Computed values

With r²SCAN, we obtain for RhSbTe in P2₁3 (remark: without LO-TO splitting) a highest-frequency Γ mode without LO–TO splitting of 217 1/cm.
Calculations on substitutional Li on the Sr site in α-strontium phosphate (6c lattice site at (0, 0, 0.21) in reduced coordinates) with r²SCAN with HSE06 band edges (remark: further charges may be stable) yield an unpaired-electron count n_unp at a net charge of 0 of 1 and an unpaired-electron count n_unp at a net charge of -1 of 0.00.